Computed values

Q: What does GGA-PBE give for antifluorite K2Se (space group Fm-3m)?
A: The cell volume is 465.8 Å³, the number of atoms in the cell is 12 and the volume per atom is 38.81 Å³.

Task: estimate the r²SCAN result for tetragonal Na3PS4 (space group P-421c).
Answer: volume of the conventional unit cell (16 atoms) 341.1 Å³ and volume per atom 21.32 Å³